{"compound": "cubic ScAgCuZn", "space_group": "F-43m", "method": "PET-MAD-S 1.6 (machine-learned potential)", "unit cell volume (Z = 4) [Å³]": 255.8, "volume per atom [Å³]": 15.99}
{"compound": "Cu2SiTe2Se", "space_group": "Cmc21", "method": "r2SCAN+rVV10", "unit-cell volume (24 atoms) [Å³]": 571.0}
{"compound": "cubic K2MnPdF6", "space_group": "Fm-3m", "method": "r2SCAN+U", "unit cell volume [Å³]": 601.6, "number of atoms in the cell": 40, "volume per atom [Å³]": 15.04}
{"compound": "tetragonal Hf3Ru2Co", "space_group": "P4/mmm", "method": "SOGGA", "conventional cell volume (6 atoms) [Å³]": 95.16}